Calculated properties

When C10H8N2O6V2Zn (#2) is calculated with r²SCAN+rVV10, the Pugh's ductility index (B/G) is 1.96, the longitudinal elastic wave velocity (vl) is 4.16 km s⁻¹, the speed of sound (transverse waves) is 2.29 km s⁻¹, the Debye-averaged speed of sound is 2.55 km s⁻¹, the Debye temperature is 347 K and the minimum lattice thermal conductivity κ_min is 1.0 W m⁻¹ K⁻¹.